* Zr2Fe2Ir2GaAl (space group P-4m2, tetragonal): r2SCAN stiffness matrix element C11 276 GPa, stiffness matrix element C12 90.7 GPa, stiffness matrix element C13 144 GPa, stiffness matrix element C33 233 GPa, stiffness matrix element C44 86.6 GPa, stiffness matrix element C66 30.2 GPa
* Ba3CoNb2O9 (space group P-3m1): r2SCAN+U stiffness matrix element C11 260 GPa, stiffness matrix element C12 94.3 GPa, stiffness matrix element C13 84.5 GPa, stiffness matrix element C33 279 GPa, stiffness matrix element C44 67.3 GPa, stiffness matrix element C14 14.1 GPa
* La2GeO2S3 (space group Pnma): r2SCAN stiffness matrix element C44 36.2 GPa, stiffness matrix element C55 37.0 GPa, stiffness matrix element C66 40.7 GPa
* SrSn2Bi (space group P4/mmm, tetragonal): r2SCAN+rVV10 stiffness matrix element C11 65.1 GPa, stiffness matrix element C12 40.2 GPa, stiffness matrix element C13 37.1 GPa, stiffness matrix element C33 58.7 GPa, stiffness matrix element C44 19.8 GPa, stiffness matrix element C66 31.6 GPa
* ordered Zr0.5Ti0.5S2 (space group C2/m, monoclinic): r2SCAN+rVV10 stiffness matrix element C46 -18.1 GPa
* La2RuRh3Si4 (space group P-4m2, tetragonal): r2SCAN stiffness matrix element C11 265 GPa, stiffness matrix element C12 110 GPa, stiffness matrix element C13 84.3 GPa, stiffness matrix element C33 162 GPa, stiffness matrix element C44 97.4 GPa, stiffness matrix element C66 124 GPa
* SrPtCd (space group Pnma, orthorhombic): r2SCAN stiffness matrix element C11 101 GPa, stiffness matrix element C12 45.9 GPa, stiffness matrix element C13 43.5 GPa, stiffness matrix element C22 90.1 GPa, stiffness matrix element C23 66.3 GPa, stiffness matrix element C33 100 GPa
* C10H6N4O5Zn (space group P-1): r2SCAN+rVV10 stiffness matrix element C44 44.7 GPa, stiffness matrix element C55 13.4 GPa, stiffness matrix element C66 18.3 GPa, stiffness matrix element C14 3.3 GPa, stiffness matrix element C15 4.6 GPa, stiffness matrix element C16 4.4 GPa
* Ti4Zn3Ga (space group Pmmm): r2SCAN stiffness matrix element C11 164 GPa, stiffness matrix element C12 95.0 GPa, stiffness matrix element C13 95.6 GPa, stiffness matrix element C22 173 GPa, stiffness matrix element C23 81.1 GPa, stiffness matrix element C33 173 GPa
* La6TeSe2S3 (space group C2/m): r2SCAN+rVV10 stiffness matrix element C46 -14.3 GPa
* Cu2O3 (space group Fdd2, orthorhombic): r2SCAN stiffness matrix element C11 270 GPa, stiffness matrix element C12 81.3 GPa, stiffness matrix element C13 80.0 GPa, stiffness matrix element C22 277 GPa, stiffness matrix element C23 125 GPa, stiffness matrix element C33 106 GPa
* Ca3(BH4)3(BO3) (space group Cmc21, orthorhombic): r2SCAN stiffness matrix element C44 20.8 GPa, stiffness matrix element C55 23.2 GPa, stiffness matrix element C66 25.2 GPa
* Ti2Be17 (space group R-3m, rhombohedral): r2SCAN stiffness matrix element C11 340 GPa, stiffness matrix element C12 34.9 GPa, stiffness matrix element C13 18.3 GPa, stiffness matrix element C33 353 GPa, stiffness matrix element C44 158 GPa, stiffness matrix element C14 -4.1 GPa